{"formula": "BaGeSi", "sg": "P-6m2, no. 187", "xc": "rev-vdW-DF2", "unit-cell volume (3 atoms) [Å³]": 82.80, "volume per atom [Å³]": 27.60}
{"formula": "tetragonal SrTiO3", "sg": "I4/mcm", "xc": "DFT-LDA", "unit-cell volume (20 atoms) [Å³]": 229.9}
{"formula": "Ba-Ni-Sn compound BaNi2Sn2", "sg": "P21/m, no. 11", "xc": "DFT (PBE)", "unit-cell volume [Å³]": 223.4, "number of formula units Z": 2}
{"formula": "Al7As5S3", "sg": "Pmc21, no. 26", "xc": "r2SCAN+rVV10", "unit-cell volume (Z = 2) [Å³]": 683.7}
{"formula": "Al4As3P", "sg": "Pm", "xc": "DFT (PBE)", "unit-cell volume (8 atoms) [Å³]": 189.7}
{"formula": "MgCdTe2", "sg": "I-42d", "xc": "r2SCAN+D3(BJ)", "unit-cell volume (16 atoms) [Å³]": 541.8, "volume per atom [Å³]": 33.86}
{"formula": "InAlNSb", "sg": "R3m", "xc": "DFT (PBE)", "unit-cell volume (hexagonal axes) [Å³]": 267.3, "number of formula units Z": 3}
{"formula": "Hf4SnSe6Te4", "sg": "P3m1", "xc": "r2SCAN+rVV10", "unit-cell volume [Å³]": 417.4, "number of atoms in the cell": 15}
{"formula": "In4PAs3", "sg": "Amm2, no. 38", "xc": "GFN1-xTB (tight binding)", "unit-cell volume (16 atoms) [Å³]": 442.5}
{"formula": "Ni2FeNbO6", "sg": "R3", "xc": "r2SCAN+U", "unit-cell volume (hexagonal axes, Z = 3) [Å³]": 314.1}
{"formula": "Mn2IrPt", "sg": "I4/mmm", "xc": "r2SCAN meta-GGA", "unit-cell volume [Å³]": 113.0, "number of atoms in the cell": 8}
{"formula": "ZrTiNbN3", "sg": "P3m1", "xc": "PET-MAD-S 1.6 (machine-learned potential)", "unit-cell volume [Å³]": 64.94, "number of formula units Z": 1, "volume per atom [Å³]": 10.82}
{"formula": "Ba2Rh2Si5Ge", "sg": "Amm2", "xc": "HSE06 hybrid DFT", "unit-cell volume [Å³]": 387.6, "number of atoms in the cell": 20}
{"formula": "TaSi (tantalum silicide)", "sg": "Pm-3m, no. 221", "xc": "r2SCAN meta-GGA", "unit-cell volume (Z = 1) [Å³]": 30.79}
{"formula": "K2Li2SrF7", "sg": "C2/m", "xc": "r2SCAN meta-GGA", "unit-cell volume [Å³]": 314.2, "number of formula units Z": 2}
{"formula": "MgGeSe3", "sg": "R-3, no. 148", "xc": "PET-OMAD-S (machine-learned potential)", "unit-cell volume (hexagonal axes) [Å³]": 664.9, "number of formula units Z": 6, "volume per atom [Å³]": 22.16}
{"formula": "CdIn2GeP4", "sg": "I-42m", "xc": "r2SCAN+rVV10", "unit-cell volume [Å³]": 381.1, "number of atoms in the cell": 16, "volume per atom [Å³]": 23.82}
{"formula": "Ba-Ga-Sn compound BaGaSn", "sg": "P63/mmc, no. 194", "xc": "r2SCAN meta-GGA", "unit-cell volume [Å³]": 383.0, "number of atoms in the cell": 12, "volume per atom [Å³]": 31.92}
{"formula": "ZrSi2C2Sn", "sg": "P3m1, no. 156", "xc": "PET-OMat-S (machine-learned potential)", "unit-cell volume (Z = 1) [Å³]": 95.54}
{"formula": "Li3Ag", "sg": "Fm-3m", "xc": "vdW-DF2", "unit-cell volume [Å³]": 268.4, "number of atoms in the cell": 16}
{"formula": "Cd2AsPSe6", "sg": "R3, no. 146", "xc": "rVV10", "unit-cell volume (hexagonal axes, 30 atoms) [Å³]": 781.4}
{"formula": "Ti5SnP6 (titanium tin phosphide)", "sg": "C2/m, no. 12", "xc": "r2SCAN meta-GGA", "unit-cell volume [Å³]": 396.9, "number of atoms in the cell": 24}
{"formula": "SrCoGa", "sg": "P4/nmm", "xc": "DFT (PBEsol)", "unit-cell volume (Z = 2) [Å³]": 132.2}
{"formula": "Ta-Ni-Pt compound Ta4NiPt", "sg": "I422, no. 97", "xc": "EAM (force field)", "unit-cell volume (12 atoms) [Å³]": 199.8}